{"formula": "Nb3W3Al2", "sg": "R32", "xc": "DFT (PBEsol)", "remark": "doubtful", "300 K lattice-scattering resistivity in the basal plane [uOhm cm]": 106.3, "phonon contribution to the c-axis resistivity at 300 K [uOhm cm]": 108.8, "electron-phonon mass enhancement parameter λ": 1.003, "average distance an electron travels between collisions at 300 K [nm]": 1.296}
{"formula": "Zr2Ni", "sg": "I4/mcm", "xc": "DFT (PBEsol)", "300 K lattice-scattering resistivity in the basal plane [uOhm cm]": 62.99, "phonon contribution to the c-axis resistivity at 300 K [uOhm cm]": 72.26, "electron-phonon mass enhancement parameter λ": 0.727, "average distance an electron travels between collisions at 300 K [nm]": 2.306}
{"formula": "Ti2AlN", "sg": "P63/mmc", "case": "at 10 GPa", "xc": "DFT (PBEsol)", "300 K lattice-scattering resistivity in the basal plane [uOhm cm]": 13.39, "phonon contribution to the c-axis resistivity at 300 K [uOhm cm]": 19.20, "electron-phonon mass enhancement parameter λ": 0.245, "average distance an electron travels between collisions at 300 K [nm]": 10.12, "experimental value": "Ti2AlN (211 MAX phase, P63/mmc) at ambient pressure: resistivity = 34.3 μΩ cm (300 K, sample b, residual resistivity ratio 2.8); Ti2AlN (MAX phase, P63/mmc) at ambient pressure: resistivity = 25 μΩ cm (300 K, residual resistivity ratio 8.5)"}
{"formula": "LaTe", "sg": "P63/mmc", "xc": "DFT (PBEsol)", "300 K lattice-scattering resistivity in the basal plane [uOhm cm]": 54.45, "phonon contribution to the c-axis resistivity at 300 K [uOhm cm]": 29.17, "electron-phonon mass enhancement parameter λ": 0.294, "average distance an electron travels between collisions at 300 K [nm]": 6.203, "experimental value": "LaTe (NaCl type, Fm-3m): resistivity = 50 μΩ cm"}
{"formula": "hexagonal NiSe", "sg": "P63/mmc", "xc": "DFT (r2SCAN)", "300 K lattice-scattering resistivity in the basal plane [uOhm cm]": 38.71, "phonon contribution to the c-axis resistivity at 300 K [uOhm cm]": 22.42, "electron-phonon mass enhancement parameter λ": 0.799, "average distance an electron travels between collisions at 300 K [nm]": 3.807}
{"formula": "Zr2TaC3", "sg": "P-3m1", "xc": "DFT (PBEsol)", "300 K lattice-scattering resistivity in the basal plane [uOhm cm]": 20.14, "phonon contribution to the c-axis resistivity at 300 K [uOhm cm]": 17.38, "electron-phonon mass enhancement parameter λ": 0.466, "average distance an electron travels between collisions at 300 K [nm]": 7.219}
{"formula": "hcp Mg", "sg": "P63/mmc", "xc": "DFT (r2SCAN)", "300 K lattice-scattering resistivity in the basal plane [uOhm cm]": 4.330, "phonon contribution to the c-axis resistivity at 300 K [uOhm cm]": 3.863, "electron-phonon mass enhancement parameter λ": 0.229, "average distance an electron travels between collisions at 300 K [nm]": 26.89, "experimental value": "resistivity = 4.48 μΩ cm (hcp, in the basal plane, 298 K), resistivity = 3.94 μΩ cm (single crystal, along c, 300 K), electron–phonon coupling constant = 0.35"}
{"formula": "AlMoC2", "sg": "P-6m2", "case": "keeping the AlNbC2 lattice", "xc": "DFT (PBEsol)", "300 K lattice-scattering resistivity in the basal plane [uOhm cm]": 19.40, "phonon contribution to the c-axis resistivity at 300 K [uOhm cm]": 36.52, "average distance an electron travels between collisions at 300 K [nm]": 8.353}